## ZrSn5Ga2O2 (space group Amm2)
r2SCAN+D3(BJ)-ATM results
remark: doubtful
near-Fermi-level density of states (DOS, window half-width ≈ 0.2 eV): 0.311 states/eV per atom

## Mg4 Ni1 Rh1 (space group Cmmm), -1% biaxial strain in the (010) plane
HISS results
near-Fermi-level density of states (DOS, window half-width ≈ 0.2 eV): 0.229 states/eV per atom
strain-induced change in total energy: 1.247 meV atom⁻¹
average in-plane stress (tensile positive): -1.288 GPa